Simulation summary

Mobile holes (h⁺) in Na2CN2 (C2/m, No. 12) was studied in r2SCAN+SOC, where its thermopower at 900 K for a doping level of 1e+18 cm⁻³ equals 895 uV/K, its thermopower at 900 K for a doping level of 1e+19 cm⁻³ equals 697 uV/K, its thermopower at 900 K for a doping level of 1e+20 cm⁻³ equals 498 uV/K and its thermopower at 900 K for a doping level of 1e+21 cm⁻³ equals 302 uV/K. Mobile holes (h⁺) in InF3 (Pm-3m, No. 221) was studied in HSE06+SOC, where its thermopower at 900 K for a doping level of 1e+18 cm⁻³ equals 821 uV/K, its thermopower at 900 K for a doping level of 1e+19 cm⁻³ equals 623 uV/K, its thermopower at 900 K for a doping level of 1e+20 cm⁻³ equals 425 uV/K and its thermopower at 900 K for a doping level of 1e+21 cm⁻³ equals 234 uV/K. Electrons in CsNb(PO4)2 (C2/m) was studied in r2SCAN+SOC, where its thermopower at 900 K for a doping level of 1e+18 cm⁻³ equals -759 uV/K, its thermopower at 900 K for a doping level of 1e+19 cm⁻³ equals -561 uV/K, its thermopower at 900 K for a doping level of 1e+20 cm⁻³ equals -364 uV/K and its thermopower at 900 K for a doping level of 1e+21 cm⁻³ equals -175 uV/K. Within HSE06+SOC, negative charge carriers (e⁻) in Lu2ZrO5 (Cmcm, No. 63) is found to have a thermopower at 900 K for a doping level of 1e+18 cm⁻³ of -556 uV/K, a thermopower at 900 K for a doping level of 1e+19 cm⁻³ of -359 uV/K, a thermopower at 900 K for a doping level of 1e+20 cm⁻³ of -181 uV/K and a thermopower at 900 K for a doping level of 1e+21 cm⁻³ of -94 uV/K. Negative charge carriers (e⁻) in CuInS2 (R3m, No. 160) was studied in HSE06+SOC, where its thermopower at 900 K for a doping level of 1e+18 cm⁻³ equals -32 uV/K, its thermopower at 900 K for a doping level of 1e+19 cm⁻³ equals -49 uV/K and its thermopower at 900 K for a doping level of 1e+20 cm⁻³ equals -84 uV/K. Negative charge carriers (e⁻) in beta-Na3SbS4 was studied in HSE06+SOC, where its thermopower at 900 K for a doping level of 1e+18 cm⁻³ equals -686 uV/K, its thermopower at 900 K for a doping level of 1e+19 cm⁻³ equals -488 uV/K, its thermopower at 900 K for a doping level of 1e+20 cm⁻³ equals -296 uV/K and its thermopower at 900 K for a doping level of 1e+21 cm⁻³ equals -129 uV/K. Mobile holes (h⁺) in RbCd4As3 (R-3m, No. 166) was studied in r2SCAN+SOC (remark: The undoped crystal's own electrons and holes change the coefficient by 10 μV/K or more up to 10¹⁹ per cm³ at 300 K, up to 10²⁰ at 600 K and up to 10²⁰ at 900 K, and the second set's often at heavier doping and lower temperature too. Those values, of which some even have their sign reversed, hang on the gap, and on giving electrons and holes the same relaxation time. r2SCAN usually makes a gap too narrow), where its thermopower at 900 K for a doping level of 1e+18 cm⁻³ equals -68 uV/K, its thermopower at 900 K for a doping level of 1e+19 cm⁻³ equals -57 uV/K and its thermopower at 900 K for a doping level of 1e+20 cm⁻³ equals 70 uV/K. Negative charge carriers (e⁻) in SnSe2 (R-3m, No. 166) was studied in r2SCAN+SOC (remark: The undoped crystal's own electrons and holes change the coefficient by 10 μV/K or more up to 10¹⁸ per cm³ at 600 K and up to 10¹⁹ at 900 K, and the second set's often at heavier doping and lower temperature too. Those values hang on the gap, and on giving electrons and holes the same relaxation time. r2SCAN usually makes a gap too narrow. HSE06 gives these bands a gap of 0.95 eV), where its thermopower at 900 K for a doping level of 1e+18 cm⁻³ equals -167 uV/K, its thermopower at 900 K for a doping level of 1e+19 cm⁻³ equals -263 uV/K, its thermopower at 900 K for a doping level of 1e+20 cm⁻³ equals -216 uV/K and its thermopower at 900 K for a doping level of 1e+21 cm⁻³ equals -74 uV/K. Mobile holes (h⁺) in Y2Ti2O7 (C2/m, No. 12) was studied in r2SCAN+SOC, where its thermopower at 900 K for a doping level of 1e+18 cm⁻³ equals 828 uV/K, its thermopower at 900 K for a doping level of 1e+19 cm⁻³ equals 630 uV/K, its thermopower at 900 K for a doping level of 1e+20 cm⁻³ equals 432 uV/K and its thermopower at 900 K for a doping level of 1e+21 cm⁻³ equals 242 uV/K. Within r2SCAN+SOC, negative charge carriers (e⁻) in AgCu2SbS4 (I-42m, No. 121) (remark: The undoped crystal's own electrons and holes change the coefficient by 10 μV/K or more up to 10¹⁸ per cm³ at 300 K, up to 10¹⁹ at 600 K and up to 10²⁰ at 900 K, and the second set's often at heavier doping and lower temperature too. Those values hang on the gap, and on giving electrons and holes the same relaxation time. r2SCAN usually makes a gap too narrow. HSE06 gives these bands a gap of 0.72 eV) is found to have a thermopower at 900 K for a doping level of 1e+18 cm⁻³ of -9 uV/K, a thermopower at 900 K for a doping level of 1e+19 cm⁻³ of -30 uV/K, a thermopower at 900 K for a doping level of 1e+20 cm⁻³ of -136 uV/K and a thermopower at 900 K for a doping level of 1e+21 cm⁻³ of -99 uV/K. Within HSE06+SOC, mobile holes (h⁺) in SiO2 (R-3, No. 148) (remark: The holes are so heavy that they may hop rather than move in bands, which the calculation assumes) is found to have a thermopower at 900 K for a doping level of 1e+18 cm⁻³ of 824 uV/K, a thermopower at 900 K for a doping level of 1e+19 cm⁻³ of 626 uV/K, a thermopower at 900 K for a doping level of 1e+20 cm⁻³ of 427 uV/K and a thermopower at 900 K for a doping level of 1e+21 cm⁻³ of 228 uV/K. Within HSE06+SOC, negative charge carriers (e⁻) in RbLaW2O8 (C2/m, No. 12) (remark: The electrons are so heavy that they may hop rather than move in bands, which the calculation assumes) is found to have a thermopower at 900 K for a doping level of 1e+18 cm⁻³ of -804 uV/K, a thermopower at 900 K for a doping level of 1e+19 cm⁻³ of -606 uV/K, a thermopower at 900 K for a doping level of 1e+20 cm⁻³ of -408 uV/K and a thermopower at 900 K for a doping level of 1e+21 cm⁻³ of -210 uV/K. Mobile holes (h⁺) in Nb2O5 (P21/m, No. 11) was studied in HSE06+SOC, where its thermopower at 900 K for a doping level of 1e+18 cm⁻³ equals 845 uV/K, its thermopower at 900 K for a doping level of 1e+19 cm⁻³ equals 647 uV/K, its thermopower at 900 K for a doping level of 1e+20 cm⁻³ equals 449 uV/K and its thermopower at 900 K for a doping level of 1e+21 cm⁻³ equals 256 uV/K. Within r2SCAN+SOC, mobile holes (h⁺) in vacancy-ordered double perovskite Cs2ZrCl6 is found to have a thermopower at 900 K for a doping level of 1e+18 cm⁻³ of 841 uV/K, a thermopower at 900 K for a doping level of 1e+19 cm⁻³ of 642 uV/K, a thermopower at 900 K for a doping level of 1e+20 cm⁻³ of 444 uV/K and a thermopower at 900 K for a doping level of 1e+21 cm⁻³ of 247 uV/K. Mobile holes (h⁺) in Li2CdSn (F-43m, No. 216) was studied in HSE06+SOC, where its thermopower at 900 K for a doping level of 1e+18 cm⁻³ equals 31 uV/K, its thermopower at 900 K for a doping level of 1e+19 cm⁻³ equals 34 uV/K, its thermopower at 900 K for a doping level of 1e+20 cm⁻³ equals 57 uV/K and its thermopower at 900 K for a doping level of 1e+21 cm⁻³ equals 53 uV/K. Within HSE06+SOC, negative charge carriers (e⁻) in BaHfV2O8 (P-3m1, No. 164) is found to have a thermopower at 900 K for a doping level of 1e+18 cm⁻³ of -739 uV/K, a thermopower at 900 K for a doping level of 1e+19 cm⁻³ of -541 uV/K, a thermopower at 900 K for a doping level of 1e+20 cm⁻³ of -345 uV/K and a thermopower at 900 K for a doping level of 1e+21 cm⁻³ of -166 uV/K. Negative charge carriers (e⁻) in AgAlGeSe4 (I-4, No. 82) was studied in r2SCAN+SOC, where its thermopower at 900 K for a doping level of 1e+18 cm⁻³ equals -641 uV/K, its thermopower at 900 K for a doping level of 1e+19 cm⁻³ equals -444 uV/K, its thermopower at 900 K for a doping level of 1e+20 cm⁻³ equals -258 uV/K and its thermopower at 900 K for a doping level of 1e+21 cm⁻³ equals -116 uV/K. Holes in BaScSe2F (P4/mmm) was studied in HSE06+SOC, where its thermopower at 900 K for a doping level of 1e+18 cm⁻³ equals 593 uV/K, its thermopower at 900 K for a doping level of 1e+19 cm⁻³ equals 397 uV/K, its thermopower at 900 K for a doping level of 1e+20 cm⁻³ equals 220 uV/K and its thermopower at 900 K for a doping level of 1e+21 cm⁻³ equals 120 uV/K. Mobile holes (h⁺) in ZnAlON (Pmc21, No. 26) was studied in HSE06+SOC, where its thermopower at 900 K for a doping level of 1e+18 cm⁻³ equals 759 uV/K, its thermopower at 900 K for a doping level of 1e+19 cm⁻³ equals 560 uV/K, its thermopower at 900 K for a doping level of 1e+20 cm⁻³ equals 363 uV/K and its thermopower at 900 K for a doping level of 1e+21 cm⁻³ equals 176 uV/K. Electrons in AgBiZrS4 (Imma) was studied in r2SCAN+SOC (remark: The undoped crystal's own electrons and holes change the coefficient by 10 μV/K or more up to 10¹⁸ per cm³ at 900 K, and the second set's often at heavier doping and lower temperature too. Those values hang on the gap, and on giving electrons and holes the same relaxation time. r2SCAN usually makes a gap too narrow. HSE06 gives these bands a gap of 1.32 eV), where its thermopower at 900 K for a doping level of 1e+18 cm⁻³ equals -448 uV/K, its thermopower at 900 K for a doping level of 1e+19 cm⁻³ equals -417 uV/K, its thermopower at 900 K for a doping level of 1e+20 cm⁻³ equals -231 uV/K and its thermopower at 900 K for a doping level of 1e+21 cm⁻³ equals -72 uV/K. Within r2SCAN+SOC, holes in SbSiSe3 (R-3) (remark: The undoped crystal's own electrons and holes change the coefficient by 10 μV/K or more up to 10¹⁹ per cm³ at 900 K, and the second set's often at heavier doping and lower temperature too. Those values hang on the gap, and on giving electrons and holes the same relaxation time. r2SCAN usually makes a gap too narrow. HSE06 gives these bands a gap of 0.89 eV) is found to have a thermopower at 900 K for a doping level of 1e+18 cm⁻³ of 201 uV/K, a thermopower at 900 K for a doping level of 1e+19 cm⁻³ of 415 uV/K, a thermopower at 900 K for a doping level of 1e+20 cm⁻³ of 237 uV/K and a thermopower at 900 K for a doping level of 1e+21 cm⁻³ of 92 uV/K. Within r2SCAN+SOC, mobile holes (h⁺) in C-type Dy2O3 (remark: The holes are so heavy that they may hop rather than move in bands, which the calculation assumes) is found to have a thermopower at 900 K for a doping level of 1e+18 cm⁻³ of 846 uV/K, a thermopower at 900 K for a doping level of 1e+19 cm⁻³ of 648 uV/K, a thermopower at 900 K for a doping level of 1e+20 cm⁻³ of 449 uV/K and a thermopower at 900 K for a doping level of 1e+21 cm⁻³ of 252 uV/K. Within HSE06+SOC, mobile holes (h⁺) in Cu3PS4 (I-42m, No. 121) is found to have a thermopower at 900 K for a doping level of 1e+18 cm⁻³ of 808 uV/K, a thermopower at 900 K for a doping level of 1e+19 cm⁻³ of 609 uV/K, a thermopower at 900 K for a doping level of 1e+20 cm⁻³ of 412 uV/K and a thermopower at 900 K for a doping level of 1e+21 cm⁻³ of 221 uV/K. Mobile holes (h⁺) in CaCO3 (P321, No. 150) was studied in HSE06+SOC, where its thermopower at 900 K for a doping level of 1e+18 cm⁻³ equals 863 uV/K, its thermopower at 900 K for a doping level of 1e+19 cm⁻³ equals 664 uV/K, its thermopower at 900 K for a doping level of 1e+20 cm⁻³ equals 466 uV/K and its thermopower at 900 K for a doping level of 1e+21 cm⁻³ equals 267 uV/K.